First-principles data

With DFT (PBEsol), we obtain for GaBP2 (Cm) an average volume per atom of 15.3 A^3/atom.
With hybrid DFT (HSE06), we obtain for Sr3CaSe8 (P2) a calculated minimum direct band gap of 1.473 eV.
Calculations on indium antimonide (Cmcm) (sheared by +3% between the [010] and [100] axes) with DFT (r2SCAN) yield a N(E) within ~0.4 eV of EF of 0.382 states/eV per atom and a σ_shear of 0.738 GPa.
With DFT (r2SCAN), we obtain for CuMg3O4 (Pm-3m) a DOS at EF of 0.15 per eV per atom.
With r2SCAN+U and HSE06, we obtain for delafossite cuprous chromite a total (electronic + ionic) dielectric constant of 8.5.
With DFT (r2SCAN), we obtain for BaIrSnGe (P4/nmm) a D(EF) with spin-orbit interaction of 0.36 per eV per atom.
Calculations on Sr2Pd4SnAs3 (P-4m2) with DFT (r2SCAN) yield a shear elastic modulus of 25.8 GPa, an elastic modulus of 70.8 GPa, a Poisson ratio (ν) of 0.37, a theoretical density of 7.58 g cm⁻³, a modulus of hydrostatic compression of 89.6 GPa and a universal anisotropy factor AU of 0.45.
Calculations on Zr6CrSb2 (P-62m) (-0.5% uniaxial strain along [1-100]) with hybrid DFT (HSE06) yield a calculated bandgap energy of 0.00 eV.
With hybrid DFT (HSE06), we obtain for CaAgZnCl5 (C2/c) a calculated Eg (direct) of 4.96 eV and a calculated Eg^SOC of 4.78 eV.
Calculations on the (100) surface of Ta4NbWRe4 (I4/mmm) with DFT (r2SCAN) yield a work function φ of 4.76 eV.
Calculations on Pt7Ni (Fm-3m) (nonmagnetic calculation) with hybrid DFT (HSE06) (remark: doubtful: it includes the strain energy of another functional's geometry) yield a total energy minus that of the run with ferromagnetic starting moments of 909.9 meV per Ni atom.
With DFT (r2SCAN), we obtain for Ba2MgSb2 (Cmc2_1) (remark: signs depend on the cell's orientation) a nonlinear optical coefficient d32 of -8.76 pm/V, a nonlinear optical coefficient d33 of 4.32 pm/V and a nonlinear optical coefficient d31 of 4.30 pm/V.
With hybrid DFT (HSE06), we obtain for Ga substituting for Si (next to 1 C) in Si6CGe5 (C222) (1 in 12) a calculated energy separation between the highest filled and lowest empty states of 0.000 eV.
Calculations on Sr3Ga3Ge2TaO14 (P321) with DFT (r2SCAN) yield a magnetic moment per atom of 0.00 μB/atom.
Calculations on CoCrN2 (R3m) with DFT (r2SCAN) yield a free-carrier plasma frequency of 3.04 eV, a r.m.s. Fermi speed of 2.95 ×10⁵ m/s, a resistivity–mean free path product (ρλ) of 16.4 ×10⁻¹⁶ Ω m², a ħω_p,min of 2.12 eV, a highest plasma frequency ωp in any direction of 3.42 eV and a product of bulk resistivity and mean free path (ρ0λ) along the optimal axis of 13.0 ×10⁻¹⁶ Ω m².
Experiment gives CuAlTe2 (I-42d) a band gap of 2.06 eV. Calculations on copper aluminum ditelluride (I-42d) with r2SCANh yield a calculated Eg (direct) of 2.29 eV.
Calculations on Ca3Np2PuN6 (C2/m) with DFT (r2SCAN) yield a neptunium 6d occupation number per atom of 1.8, a Np 6d-band center vs. EF (occupied states) of -3.40 eV, a neptunium 5f occupation number per atom of 3.8, a Np 5f-band center vs. EF (occupied states) of -1.19 eV, a plutonium 6d occupation number per atom of 1.7 and a Pu 6d-band center vs. EF (occupied states) of -3.28 eV.
Calculations on Li7Ge2 (Cmmm) with r2SCAN with spin–orbit coupling (remark: The undoped crystal's own electrons and holes change the coefficient by 10 μV/K or more up to 10²¹ per cm³ at 300 K, up to 10²¹ at 600 K and up to 10²¹ at 900 K, and the second set's often at heavier doping and lower temperature too. Those values, of which some even have their sign reversed, hang on the overlap, and on giving electrons and holes the same relaxation time. r2SCAN can close a real gap. HSE06 gives these bands no gap) yield an undoped electrical conductivity over relaxation time at 300 K of 130 ×10¹⁸ per Ω m s, an undoped electrical conductivity over relaxation time at 600 K of 120 ×10¹⁸ per Ω m s and an undoped electrical conductivity over relaxation time at 900 K of 120 ×10¹⁸ per Ω m s.
Calculations on the (001) surface of BaPd2S4 (P21/m) (ending in half a plane of Ba2S2 over S) with DFT (r2SCAN) yield a surface energy σ of 0.61 J/m^2.
With r2SCAN with spin–orbit coupling, we obtain for p-type carriers in YAlS3 (Pnma) a thermoelectric power at 900 K and a carrier density of 1e+18 cm⁻³ of 686 μV K⁻¹, a thermoelectric power at 900 K and a carrier density of 1e+19 cm⁻³ of 488 μV K⁻¹, a thermoelectric power at 900 K and a carrier density of 1e+20 cm⁻³ of 296 μV K⁻¹ and a thermoelectric power at 900 K and a carrier density of 1e+21 cm⁻³ of 131 μV K⁻¹.
Calculations on Y4MgS7 (Cm) with DFT (r2SCAN) yield a powder d_eff of 2.91 pm/V, a maximum SHG coefficient d for parallel pump and harmonic polarizations of 4.02 pm/V and a nonlinear optical Miller delta δM of 0.020 pm/V.
Calculations on a-Ta-Ti-La-O (cation ratio Ta:Ti:La = 66:25:9) with DFT (r2SCAN) (remark: a learned potential made the glass) yield a static relative permittivity of 20.638.
Calculations on C11b Cr2Al (I4/mmm) with hybrid DFT (HSE06) (remark: without LO-TO splitting) yield an ω_max(Γ) of 445 cm-1.
With DFT (r2SCAN), we obtain for the Ni 2p core level of NiRhP (P4/nmm) (reference: NiAl, in space group 221) a binding energy with respect to EF of 853.15 eV, a chemical shift of the core level of 0.35 eV, an initial-state contribution to the binding energy shift of 0.30 eV and a final-state relaxation component of ΔBE of 0.05 eV.
With DFT (r2SCAN), we obtain for LiCuCO3 (Ibca) a splitting of the top two valence bands of 0.00 eV.
With DFT (r2SCAN), we obtain for LaYV2O8 (I-4m2) a Fröhlich α (electrons) of 2.95, an e⁻ polaron binding energy of 187 meV, an electron polaron mass of 2.3 mₑ and an average energy of the polar longitudinal-optic modes of 61 meV.
Calculations on BaGeSe3 (Cmce) with r2SCAN+rVV10 yield a per-axis rms displacement of Ba atoms from equilibrium at 298 K of 0.133 Å, a per-axis rms displacement of Ge atoms from equilibrium at 298 K of 0.110 Å and a per-axis rms displacement of Se atoms from equilibrium at 298 K of 0.125 Å.
Calculations on V on Cu's site in Y3Cu3Sb4 (I-43d) with r2SCAN with HSE06 band edges yield a charge-state transition level (0/−) referenced to the VBM of 0.19 eV and a charge-state transition level (0/−) under the CBM of 0.44 eV.
Calculations on Ge3C (R3m) with DFT (r2SCAN) yield a N(E) within ~0.2 eV of EF of 0.112 states/eV per atom.
With r2SCAN with spin–orbit coupling, we obtain for p-type carriers in Lu2Ta2O7 (Fd-3m) (remark: The undoped crystal's own electrons and holes change the coefficient by 10 μV/K or more up to 10²⁰ per cm³ at 300 K, up to 10²¹ at 600 K and up to 10²¹ at 900 K, and the second set's often at heavier doping and lower temperature too. Those values hang on the overlap, and on giving electrons and holes the same relaxation time. r2SCAN can close a real gap. HSE06 gives these bands no gap) a peak relaxation-time-normalized power factor at 300 K of 1.1 ×10¹⁰ W/(m K² s), a peak relaxation-time-normalized power factor at 600 K of 3.0 ×10¹⁰ W/(m K² s) and a peak relaxation-time-normalized power factor at 900 K of 4.3 ×10¹⁰ W/(m K² s).
Calculations on Al2AsP (P-4m2) with HSE06 with spin–orbit coupling yield a ni(900 K) of 4.6e+14 per cm³.
Calculations on C12H11F3N6 (P-1) with r2SCAN+rVV10 yield a ΔE_hull of 324 meV atom⁻¹, a cohesive energy Ec of 4.88 eV per atom and a theoretical density of 1.48 g cm⁻³.